Computed values

PBE predicts that orthorhombic Cs₅GdS₄ (space group P2₁2₁2, orthorhombic) has an enthalpy of formation of -1.32 eV/atom.